First-principles data

[DFT-r2SCAN] intermetallic CoPtCu [No. 59]: unit cell volume = 76.50 Å³, number of atoms in the cell = 6, volume per atom = 12.75 Å³
[BLYP] B2 MgAg [No. 221]: conventional cell volume (2 atoms) = 38.31 Å³
[PBE0] PbSiO3 [P2/c]: unit cell volume (60 atoms) = 916.8 Å³
[DFT-r2SCAN] intermetallic La12Ni6Cd [No. 204]: unit-cell volume = 1064 Å³, number of atoms in the cell = 38